r2SCAN gives CuPt12Co3 [P4/mmm, no. 123] a mean Bader atomic volume of cobalt of 9.7 Å^3, a mean Bader atomic volume of platinum of 16.0 Å^3 and a mean Bader atomic volume of copper of 9.9 Å^3.

r2SCAN predicts that Ir2Te3 [R-3c, no. 167] has a mean Bader atomic volume of iridium of 20.7 Å^3 and a mean Bader atomic volume of tellurium of 25.1 Å^3.

r2SCAN gives Sn2AlMg3 [Cmmm, no. 65] a mean Bader atomic volume of magnesium of 7.5 Å^3, a mean Bader atomic volume of aluminum of 28.9 Å^3 and a mean Bader atomic volume of tin of 39.6 Å^3.

r2SCAN+rVV10 predicts that UCdCa2S6 [R3, no. 146] has a mean Bader atomic volume of calcium of 13.9 Å^3, a mean Bader atomic volume of cadmium of 16.9 Å^3, a mean Bader atomic volume of uranium of 17.3 Å^3 and a mean Bader atomic volume of sulfur of 30.3 Å^3.

r2SCAN gives Ga3Ti4Y2N3 [C2/c, no. 15] a mean Bader atomic volume of yttrium of 14.7 Å^3, a mean Bader atomic volume of titanium of 10.1 Å^3, a mean Bader atomic volume of gallium of 22.2 Å^3 and a mean Bader atomic volume of nitrogen of 12.5 Å^3.

r2SCAN predicts that YGeSb [Cmcm, no. 63] has a mean Bader atomic volume of yttrium of 16.5 Å^3, a mean Bader atomic volume of germanium of 27.1 Å^3 and a mean Bader atomic volume of antimony of 28.9 Å^3.

r2SCAN+rVV10 gives InScGeBr6 [P312, no. 149] a mean Bader atomic volume of scandium of 10.5 Å^3, a mean Bader atomic volume of indium of 30.6 Å^3, a mean Bader atomic volume of germanium of 17.3 Å^3 and a mean Bader atomic volume of bromine of 38.4 Å^3.

r2SCAN+rVV10 predicts that C15H10BrNO2 [Cc, no. 9] has a mean Bader atomic volume of carbon of 10.6 Å^3, a mean Bader atomic volume of hydrogen of 6.5 Å^3, a mean Bader atomic volume of oxygen of 15.5 Å^3, a mean Bader atomic volume of nitrogen of 10.6 Å^3 and a mean Bader atomic volume of bromine of 30.3 Å^3.

r2SCAN predicts that Sc5BSe4 [I4/m, no. 87] has a mean Bader atomic volume of scandium of 11.3 Å^3, a mean Bader atomic volume of boron of 23.3 Å^3 and a mean Bader atomic volume of selenium of 28.8 Å^3.

r2SCAN gives Ga4ZnAg3Sr2 [P-4m2, no. 115] a mean Bader atomic volume of strontium of 19.5 Å^3, a mean Bader atomic volume of silver of 24.4 Å^3, a mean Bader atomic volume of zinc of 19.2 Å^3 and a mean Bader atomic volume of gallium of 20.9 Å^3.

r2SCAN predicts that ZnFr2F6 [Fm-3m, no. 225] has a mean Bader atomic volume of francium of 39.3 Å^3, a mean Bader atomic volume of zinc of 6.7 Å^3 and a mean Bader atomic volume of fluorine of 16.0 Å^3.

r2SCAN predicts that LaKF4 [Pnma, no. 62] has a mean Bader atomic volume of potassium of 18.7 Å^3, a mean Bader atomic volume of lanthanum of 17.2 Å^3 and a mean Bader atomic volume of fluorine of 14.7 Å^3.

r2SCAN gives Cs3Ge9N2H6 [P21/c, no. 14] a mean Bader atomic volume of cesium of 42.3 Å^3, a mean Bader atomic volume of germanium of 31.8 Å^3, a mean Bader atomic volume of nitrogen of 20.9 Å^3 and a mean Bader atomic volume of hydrogen of 4.5 Å^3.

r2SCAN gives Pd4Mg3Sr2 [Cmce, no. 64] a mean Bader atomic volume of strontium of 19.1 Å^3, a mean Bader atomic volume of magnesium of 7.5 Å^3 and a mean Bader atomic volume of palladium of 32.3 Å^3.

r2SCAN gives Sc2Rh3Si5 [Ibam] a mean Bader atomic volume of scandium of 11.3 Å^3, a mean Bader atomic volume of rhodium of 20.6 Å^3 and a mean Bader atomic volume of silicon of 14.0 Å^3.

r2SCAN gives Ti4ZnSi7 [I-4m2] a mean Bader atomic volume of titanium of 9.9 Å^3, a mean Bader atomic volume of zinc of 13.4 Å^3 and a mean Bader atomic volume of silicon of 17.0 Å^3.

r2SCAN predicts that VNaP2S6 [Fdd2, no. 43] has a mean Bader atomic volume of sodium of 10.0 Å^3, a mean Bader atomic volume of vanadium of 10.0 Å^3, a mean Bader atomic volume of phosphorus of 10.9 Å^3 and a mean Bader atomic volume of sulfur of 32.1 Å^3.

r2SCAN+U predicts that BaTmFe4O7 [P21] has a mean Bader atomic volume of barium of 24.0 Å^3, a mean Bader atomic volume of thulium of 12.3 Å^3, a mean Bader atomic volume of iron of 10.8 Å^3 and a mean Bader atomic volume of oxygen of 14.1 Å^3.

r2SCAN gives Al5Se8 [F-43m, no. 216] a mean Bader atomic volume of aluminum of 5.7 Å^3 and a mean Bader atomic volume of selenium of 32.0 Å^3.

r2SCAN gives InPt2MgSr [I-4m2, no. 119] a mean Bader atomic volume of strontium of 18.8 Å^3, a mean Bader atomic volume of magnesium of 6.4 Å^3, a mean Bader atomic volume of platinum of 32.0 Å^3 and a mean Bader atomic volume of indium of 22.1 Å^3.

r2SCAN predicts that SnRhSc [P-62m, no. 189] has a mean Bader atomic volume of scandium of 11.1 Å^3, a mean Bader atomic volume of rhodium of 22.8 Å^3 and a mean Bader atomic volume of tin of 22.0 Å^3.

r2SCAN+rVV10 predicts that Tl2PbHgCl6 [R3] has a mean Bader atomic volume of thallium of 34.0 Å^3, a mean Bader atomic volume of lead of 23.5 Å^3, a mean Bader atomic volume of mercury of 19.6 Å^3 and a mean Bader atomic volume of chlorine of 31.6 Å^3.

r2SCAN+rVV10 predicts that ScNH3Cl3 [P-1, no. 2] has a mean Bader atomic volume of scandium of 9.5 Å^3, a mean Bader atomic volume of nitrogen of 16.6 Å^3, a mean Bader atomic volume of hydrogen of 3.7 Å^3 and a mean Bader atomic volume of chlorine of 31.7 Å^3.

r2SCAN gives RhSc2 [Fd-3m, no. 227] a mean Bader atomic volume of scandium of 13.2 Å^3 and a mean Bader atomic volume of rhodium of 29.3 Å^3.